DFT results

When HfWO5 in I4mm is calculated with PET-OMAD-S (machine-learned potential), the conventional cell volume (14 atoms) is 268.4 Å³. We ran r2SCAN+D4 on Sb₂O₂(SO₄) in No. 15 and found that its conventional cell volume (36 atoms) is 541.1 Å³ and its volume per atom is 15.03 Å³. When NiPd₂Sn₄ in No. 166 is calculated with r2SCAN, the conventional cell volume (hexagonal axes) is 424.6 Å³ and the number of formula units Z is 3. When Cd2ScPd2 in C2/m is calculated with HSE06, the conventional cell volume is 180.7 Å³ and the number of formula units Z is 2. We ran PBEsol on Pb₂SnS₃ in No. 59 and found that its conventional cell volume is 300.8 Å³ and its number of formula units Z is 2. We ran LDA on AuInSn₂ in No. 160 and found that its conventional cell volume (hexagonal axes) is 301.5 Å³, its number of formula units Z is 3 and its volume per atom is 25.12 Å³. When BaSi6ON8 in Imm2 is calculated with r2SCAN, the conventional cell volume (32 atoms) is 382.1 Å³. We ran LDA on Ag₂HfCl₆ in No. 148 and found that its conventional cell volume (hexagonal axes, Z = 3) is 592.2 Å³. When Ti₄ON in No. 10 is calculated with r2SCAN, the conventional cell volume is 73.08 Å³ and the number of atoms in the cell is 6. We ran r2SCAN on Ti₂VCN₂ in No. 139 and found that its conventional cell volume is 112.6 Å³ and its number of atoms in the cell is 12. We ran PBEsol on SrO₄ in No. 10 and found that its conventional cell volume is 73.35 Å³ and its number of formula units Z is 1. When CdTe in R3m is calculated with HSE06, the conventional cell volume (hexagonal axes) is 636.4 Å³ and the number of formula units Z is 9. We ran r2SCAN+rVV10 on LaTe₂S in No. 141 and found that its conventional cell volume (32 atoms) is 919.7 Å³. When LaCoPb₂ in No. 63 is calculated with r2SCAN, the conventional cell volume (Z = 4) is 404.5 Å³. When Cs2Na10Pt13Cu6Au4 in C2/m is calculated with r2SCAN, the conventional cell volume (Z = 2) is 1539 Å³. When La8PTe4S3 in R-3m is calculated with r2SCAN+rVV10, the conventional cell volume (hexagonal axes, Z = 3) is 1422 Å³ and the volume per atom is 29.62 Å³. We ran HSE06 on Li6AsBi in P-6m2 and found that its conventional cell volume is 146.0 Å³, its number of formula units Z is 1 and its volume per atom is 18.25 Å³. We ran SevenNet-l3i5 (machine-learned potential) on InGa₂ScN₄ in No. 111 and found that its conventional cell volume (8 atoms) is 107.6 Å³ and its volume per atom is 13.45 Å³. We ran r2SCAN on Na₂AgF₄ in No. 14 and found that its conventional cell volume (14 atoms) is 189.6 Å³ and its volume per atom is 13.54 Å³. We ran PBEsol on AlB2-type YB₂ and found that its conventional cell volume (3 atoms) is 35.48 Å³. We ran r2SCAN on MoO₃ in No. 173 and found that its conventional cell volume is 359.3 Å³ and its number of formula units Z is 6. When alpha-Bi₂SeO₅ in No. 39 is calculated with HSE06+D3(BJ), the conventional cell volume is 994.5 Å³ and the number of atoms in the cell is 64. When Ca2ScSbO6 in C2/m is calculated with r2SCANh, the conventional cell volume is 243.8 Å³, the number of atoms in the cell is 20 and the volume per atom is 12.19 Å³. When Na₃AlF₆ in No. 148 is calculated with r2SCAN, the conventional cell volume (hexagonal axes, 30 atoms) is 354.9 Å³.